Within r2SCAN+rVV10, a vertical HfNI/W0.5Mo0.5Se2 heterostructure of monolayers is found to have an interface binding energy of 16.42 meV/Å², a d_int of 3.689 angstrom and an interfacial dipole shift of -0.086 eV.

Within r2SCAN+rVV10, a vertical MoSi2N4/WTeSe heterostructure of monolayers is found to have an interface binding energy of 19.37 meV/Å², a d_int of 3.424 angstrom and an interfacial dipole shift of -0.136 eV.

Within r2SCAN+rVV10, a vertical PtSTe/WS2 heterostructure of monolayers is found to have an interface binding energy of 16.15 meV/Å², a d_int of 3.625 angstrom and an interfacial dipole shift of -0.097 eV.

Within r2SCAN+rVV10, SnS2 on PbI2 is found to have an interface binding energy of 9.82 meV/Å², a d_int of 3.60 angstrom and an interfacial dipole shift of 0.0442 eV.

Within r2SCAN+rVV10, a vertical MgBr2/ZrS2 heterostructure of monolayers is found to have an interface binding energy of 10.9 meV/Å², a d_int of 3.42 angstrom and an interfacial dipole shift of -0.0953 eV.

Within r2SCAN+rVV10, a vertical HfSeS/PtS2 heterostructure of monolayers is found to have an interface binding energy of 14.2 meV/Å², a d_int of 3.32 angstrom and an interfacial dipole shift of -0.00984 eV.

PtS2 on SnS2 was studied in r2SCAN+rVV10, where its interface binding energy equals 13.4 meV/Å², its d_int equals 3.38 angstrom and its interfacial dipole shift equals 0.0569 eV.

Within r2SCAN+rVV10, a vertical CaI2/Bi2Te2Se heterostructure of monolayers is found to have an interface binding energy of 9.65 meV/Å², a d_int of 3.80 angstrom and an interfacial dipole shift of -0.0814 eV.

Within r2SCAN+rVV10, a vertical WSi2N4/ZrS2 heterostructure of monolayers (remark: unreliable, as it has next to no gap) is found to have an interface binding energy of 16.8 meV/Å², a d_int of 3.30 angstrom and an interfacial dipole shift of -0.115 eV.

Cu2WS4 on WTe2 was studied in r2SCAN+rVV10, where its interface binding energy equals 14.74 meV/Å², its d_int equals 3.459 angstrom and its interfacial dipole shift equals 0.107 eV.

a vertical BiITe/In2Se3-oct heterostructure of monolayers was studied in r2SCAN+rVV10, where its interface binding energy equals 12.36 meV/Å², its d_int equals 3.54 angstrom and its interfacial dipole shift equals -0.154 eV.

CdI2 on GaSe was studied in r2SCAN+rVV10, where its interface binding energy equals 10.41 meV/Å², its d_int equals 3.717 angstrom and its interfacial dipole shift equals -0.032 eV.

a vertical GaGeTe/PbI2 heterostructure of monolayers was studied in r2SCAN+rVV10, where its interface binding energy equals 9.92 meV/Å² and its d_int equals 3.80 angstrom.

Within r2SCAN+rVV10, a vertical WTeS/GeS heterostructure of monolayers is found to have an interface binding energy of 18.6 meV/Å², a d_int of 3.23 angstrom and an interfacial dipole shift of 0.0347 eV.

a vertical PbI2/Sb2Te3 heterostructure of monolayers was studied in r2SCAN+rVV10, where its interface binding energy equals 10.7 meV/Å², its d_int equals 3.73 angstrom and its interfacial dipole shift equals -0.0599 eV.

Within r2SCAN+rVV10, PbI2 on HfS2 is found to have an interface binding energy of 10.52 meV/Å², a d_int of 3.537 angstrom and an interfacial dipole shift of -0.075 eV.

a vertical PtSTe/MoTeS heterostructure of monolayers was studied in r2SCAN+rVV10, where its interface binding energy equals 16.81 meV/Å², its d_int equals 3.583 angstrom and its interfacial dipole shift equals -0.261 eV.

GeI2 on MoTe2 was studied in r2SCAN+rVV10, where its interface binding energy equals 13.14 meV/Å², its d_int equals 3.796 angstrom and its interfacial dipole shift equals -0.056 eV.

Within r2SCAN+rVV10, Mo0.25W0.75S2 on PtS2 is found to have an interface binding energy of 16.09 meV/Å², a d_int of 3.393 angstrom and an interfacial dipole shift of -0.019 eV.

a vertical ZnPS3/In2Se3-up heterostructure of monolayers was studied in r2SCAN+rVV10, where its interface binding energy equals 12.8 meV/Å², its d_int equals 3.50 angstrom and its interfacial dipole shift equals -0.0788 eV.

Within r2SCAN+rVV10, a vertical HfSeS/ZrSe2 heterostructure of monolayers is found to have an interface binding energy of 13.6 meV/Å², a d_int of 3.37 angstrom and an interfacial dipole shift of -0.0309 eV.

a vertical WS2/MoSe2 heterostructure of monolayers was studied in r2SCAN+rVV10, where its interface binding energy equals 17.5 meV/Å², its d_int equals 3.50 angstrom and its interfacial dipole shift equals 0.0104 eV.

a vertical ZrSSe/HfS2 heterostructure of monolayers was studied in r2SCAN+rVV10, where its interface binding energy equals 13.8 meV/Å², its d_int equals 3.35 angstrom and its interfacial dipole shift equals 0.0172 eV.

Within r2SCAN+rVV10, a vertical PtTeS/PtTeSe heterostructure of monolayers is found to have an interface binding energy of 15.65 meV/Å², a d_int of 3.196 angstrom and an interfacial dipole shift of 0.201 eV.